Formula & Space group & Functional & Result \\
\hline
beta-cadmium diphosphide & P4$_{3}$2$_{1}$2, no. 96 & PET-OMat-S (machine-learned potential) & cell volume (Z = 8) 575.4 Å³; volume per atom 23.98 Å³ \\
CaAg$_{2}$Zn$_{2}$ & I4/mmm, no. 139 & GGA-PBEsol & cell volume (Z = 4) 391.8 Å³; volume per atom 19.59 Å³ \\